Calculated properties

We ran r²SCAN+U on 2H-AgFeO2 (at 600 K) and found that its a-axis lattice thermal conductivity of a single 100 nm grain is 6.2 W/mK, its lattice contribution to the thermal conductivity along b within one grain of size 100 nm is 6.2 W/mK and its lattice thermal conductivity κL of an individual 100 nm crystallite along the c axis is 7.6 W/mK.